Simulation summary

Ba2LaVO6 (space group Fm-3m)
functional: r2SCAN meta-GGA
density of states effective mass for electrons: 2.8 m_e
effective density of states at the conduction band edge at 300 K: 1.2e+20 cm^-3
splitting between the lowest and second-lowest conduction bands: 0.55 eV
hole mass: 2.9 m_e
DOS effective mass m*_DOS (holes): 10 m_e
valence-band effective DOS at 300 K: 8.5e+20 cm^-3

MnTiV2O6 (space group P1)
functional: r2SCAN+U
density of states effective mass for electrons: 5.7 m_e
effective density of states at the conduction band edge at 300 K: 3.4e+20 cm^-3
energy difference from the first conduction band to the next with the same spin: 0.30 eV
energy separation to the opposite-spin conduction band minimum: 0.60 eV
hole mass: 6.5 m_e
DOS effective mass m*_DOS (holes): 5.7 m_e

triclinic Na₄CrO₄ (space group P1̄)
functional: r2SCAN+U
density of states effective mass for electrons: 1.3 m_e
effective density of states at the conduction band edge at 300 K: 3.8e+19 cm^-3
energy difference from the first conduction band to the next with the same spin: 0.38 eV
energy separation to the opposite-spin conduction band minimum: 0.11 eV
hole mass: 7.5 m_e
DOS effective mass m*_DOS (holes): 7.4 m_e

CePuO4 (space group R-3m)
functional: r2SCAN meta-GGA
density of states effective mass for electrons: 7.7 m_e
effective density of states at the conduction band edge at 300 K: 5.4e+20 cm^-3
energy difference from the first conduction band to the next with the same spin: 0.00 eV
energy separation to the opposite-spin conduction band minimum: 0.16 eV
hole mass: 3.5 m_e
DOS effective mass m*_DOS (holes): 3.7 m_e

tetragonal CsTlTcF₆ (space group P4₂nm)
functional: r2SCAN meta-GGA
density of states effective mass for electrons: 19 m_e
effective density of states at the conduction band edge at 300 K: 2.1e+21 cm^-3
energy difference from the first conduction band to the next with the same spin: 0.00 eV
energy separation to the opposite-spin conduction band minimum: 0.99 eV
hole mass: 33 m_e
DOS effective mass m*_DOS (holes): 17 m_e

monoclinic Rb₈Co₃O₈ (space group C2/m)
functional: r2SCAN+U
density of states effective mass for electrons: 11 m_e
effective density of states at the conduction band edge at 300 K: 8.9e+20 cm^-3
energy difference from the first conduction band to the next with the same spin: 0.23 eV
energy separation to the opposite-spin conduction band minimum: 0.35 eV
hole mass: 22 m_e
DOS effective mass m*_DOS (holes): 16 m_e

orthorhombic Co₂CrS₄ (space group Imma)
functional: r2SCAN meta-GGA
density of states effective mass for electrons: 2.0 m_e
effective density of states at the conduction band edge at 300 K: 6.9e+19 cm^-3
energy difference from the first conduction band to the next with the same spin: 0.00 eV
hole mass: 0.64 m_e
DOS effective mass m*_DOS (holes): 1.4 m_e
valence-band effective DOS at 300 K: 4.1e+19 cm^-3

rhombohedral GdSbTe₃ (space group R3m)
functional: r2SCAN+rVV10
density of states effective mass for electrons: 1.8 m_e
effective density of states at the conduction band edge at 300 K: 6.2e+19 cm^-3
energy difference from the first conduction band to the next with the same spin: 0.13 eV
hole mass: 0.59 m_e
DOS effective mass m*_DOS (holes): 1.2 m_e
valence-band effective DOS at 300 K: 3.4e+19 cm^-3

monoclinic CsLiPaTe₃ (space group P2₁/m)
functional: r2SCAN+rVV10
density of states effective mass for electrons: 11 m_e
effective density of states at the conduction band edge at 300 K: 8.9e+20 cm^-3
energy difference from the first conduction band to the next with the same spin: 0.04 eV
DOS effective mass m*_DOS (holes): 18 m_e
valence-band effective DOS at 300 K: 1.9e+21 cm^-3
splitting between the top valence band and the next same-spin band: 0.04 eV

monoclinic LiTaO₂F₂ (space group P2₁/c)
functional: r2SCAN meta-GGA
density of states effective mass for electrons: 7.3 m_e
effective density of states at the conduction band edge at 300 K: 4.9e+20 cm^-3
splitting between the lowest and second-lowest conduction bands: 0.00 eV
hole mass: 7.0 m_e
DOS effective mass m*_DOS (holes): 12 m_e
valence-band effective DOS at 300 K: 1e+21 cm^-3

monoclinic C₅H₆FN₃O₃ (space group P2₁/m)
functional: r2SCAN+rVV10
density of states effective mass for electrons: 7.2 m_e
effective density of states at the conduction band edge at 300 K: 4.8e+20 cm^-3
splitting between the lowest and second-lowest conduction bands: 0.00 eV
hole mass: 4.7 m_e
DOS effective mass m*_DOS (holes): 5.0 m_e
valence-band effective DOS at 300 K: 2.8e+20 cm^-3

monoclinic Mn₁₁Fe(PO₄)₁₂ (space group Pm)
functional: r2SCAN+U
density of states effective mass for electrons: 2.8 m_e
effective density of states at the conduction band edge at 300 K: 1.2e+20 cm^-3
energy difference from the first conduction band to the next with the same spin: 0.05 eV
energy separation to the opposite-spin conduction band minimum: 0.12 eV
hole mass: 1.7 m_e
DOS effective mass m*_DOS (holes): 2.5 m_e

CuOsF7 (space group Imma)
functional: r2SCAN meta-GGA
density of states effective mass for electrons: 7.6 m_e
effective density of states at the conduction band edge at 300 K: 5.3e+20 cm^-3
energy difference from the first conduction band to the next with the same spin: 0.48 eV
hole mass: 5.2 m_e
DOS effective mass m*_DOS (holes): 7.1 m_e
valence-band effective DOS at 300 K: 4.8e+20 cm^-3

Ba8RhAs3Br4 (space group R-3m)
functional: r2SCAN+rVV10
density of states effective mass for electrons: 2.1 m_e
effective density of states at the conduction band edge at 300 K: 7.6e+19 cm^-3
splitting between the lowest and second-lowest conduction bands: 0.00 eV
hole mass: 4.9 m_e
DOS effective mass m*_DOS (holes): 11 m_e
valence-band effective DOS at 300 K: 9.2e+20 cm^-3

cubic lithium aluminum nitride (space group Ia3̄)
functional: r2SCAN meta-GGA
density of states effective mass for electrons: 0.74 m_e
effective density of states at the conduction band edge at 300 K: 1.6e+19 cm^-3
splitting between the lowest and second-lowest conduction bands: 0.00 eV
hole mass: 1.8 m_e
DOS effective mass m*_DOS (holes): 10 m_e
valence-band effective DOS at 300 K: 8.3e+20 cm^-3

RbVCl3 (space group P63/mmc)
functional: r2SCAN+U+rVV10
density of states effective mass for electrons: 11 m_e
effective density of states at the conduction band edge at 300 K: 9.7e+20 cm^-3
energy difference from the first conduction band to the next with the same spin: 0.00 eV
hole mass: 10 m_e
DOS effective mass m*_DOS (holes): 13 m_e
valence-band effective DOS at 300 K: 1.1e+21 cm^-3

RaPb3F8 (space group I4/mmm)
functional: r2SCAN meta-GGA
density of states effective mass for electrons: 1.7 m_e
effective density of states at the conduction band edge at 300 K: 5.8e+19 cm^-3
splitting between the lowest and second-lowest conduction bands: 0.67 eV
hole mass: 5.8 m_e
DOS effective mass m*_DOS (holes): 16 m_e
valence-band effective DOS at 300 K: 1.7e+21 cm^-3

Rb4K2In2O5 (space group C2/m)
functional: r2SCAN meta-GGA
density of states effective mass for electrons: 0.86 m_e
effective density of states at the conduction band edge at 300 K: 2e+19 cm^-3
splitting between the lowest and second-lowest conduction bands: 1.50 eV
hole mass: 2.0 m_e
DOS effective mass m*_DOS (holes): 6.8 m_e
valence-band effective DOS at 300 K: 4.4e+20 cm^-3

MgMn2(PO4)2F2 (space group P1)
functional: r2SCAN+U
density of states effective mass for electrons: 7.3 m_e
effective density of states at the conduction band edge at 300 K: 5e+20 cm^-3
energy difference from the first conduction band to the next with the same spin: 0.08 eV
energy separation to the opposite-spin conduction band minimum: 2.04 eV
hole mass: 3.6 m_e
DOS effective mass m*_DOS (holes): 2.9 m_e

orthorhombic vanadium(II) oxide (space group Pmmn)
functional: r2SCAN+U
density of states effective mass for electrons: 1.6 m_e
effective density of states at the conduction band edge at 300 K: 5.2e+19 cm^-3
energy difference from the first conduction band to the next with the same spin: 0.06 eV
hole mass: 4.2 m_e
DOS effective mass m*_DOS (holes): 12 m_e
valence-band effective DOS at 300 K: 1e+21 cm^-3

hexagonal CsAgBrF (space group P6₃mc)
functional: r2SCAN+rVV10
density of states effective mass for electrons: 0.39 m_e
effective density of states at the conduction band edge at 300 K: 6.2e+18 cm^-3
splitting between the lowest and second-lowest conduction bands: 0.36 eV
hole mass: 1.4 m_e
DOS effective mass m*_DOS (holes): 3.6 m_e
valence-band effective DOS at 300 K: 1.7e+20 cm^-3

Ga3AlN4 (space group Pm)
functional: r2SCAN meta-GGA
density of states effective mass for electrons: 0.22 m_e
effective density of states at the conduction band edge at 300 K: 2.7e+18 cm^-3
splitting between the lowest and second-lowest conduction bands: 2.32 eV
hole mass: 1.5 m_e
DOS effective mass m*_DOS (holes): 1.9 m_e
valence-band effective DOS at 300 K: 6.5e+19 cm^-3

Rb6AlAs3 (space group P21/m)
functional: r2SCAN+rVV10
density of states effective mass for electrons: 0.23 m_e
effective density of states at the conduction band edge at 300 K: 2.8e+18 cm^-3
splitting between the lowest and second-lowest conduction bands: 0.92 eV
hole mass: 1.8 m_e
DOS effective mass m*_DOS (holes): 1.7 m_e
valence-band effective DOS at 300 K: 5.8e+19 cm^-3

orthorhombic stannous carbonate (space group Pnma)
functional: r2SCAN meta-GGA
density of states effective mass for electrons: 2.3 m_e
effective density of states at the conduction band edge at 300 K: 8.6e+19 cm^-3
splitting between the lowest and second-lowest conduction bands: 0.14 eV
hole mass: 1.3 m_e
DOS effective mass m*_DOS (holes): 3.1 m_e
valence-band effective DOS at 300 K: 1.4e+20 cm^-3